crystal	symmetry	functional	mean distance from B to its nearest neighbour [Å]	mean distance from Al to its nearest neighbour [Å]
GaAlBNAs₂	Cm, #8	GGA-PBEsol	1.786	2.109